Calculated properties

According to learned potential, on a structure that it relaxed and DFT didn't, the (1 1 1) surface of YCu4Au (space group F-43m) has a MLIP adsorption energy of O (MLIP-relaxed structure, no DFT relaxation) of -0.72 eV, an adsorption energy of CO predicted by a machine-learned interatomic potential on its own optimized structure, with no DFT optimization of -0.94 eV and a MLIP-predicted ΔE_O* − ΔE_CO* on a structure relaxed with the MLIP only of 0.22 eV.